Calculated properties

DFT-r2SCAN predicts that monoclinic AgInSTe in Cc, No. 9 has a cell volume V of 463.3 Å³ and a number of formula units Z of 4. vdW-DF3-opt2 gives rhombohedral Ag3AuS2 in R32, No. 155 a unit cell volume (hexagonal axes) of 420.4 Å³, a number of formula units Z of 3 and a volume per atom of 23.36 Å³. DFT-r2SCAN gives Y2CCl in R-3m a unit cell volume (hexagonal axes) of 233.3 Å³ and a number of formula units Z of 3. DFT-PBEsol gives cubic InBr in Pm-3m, No. 221 a unit-cell volume (2 atoms) of 59.42 Å³ and a volume per atom of 29.71 Å³.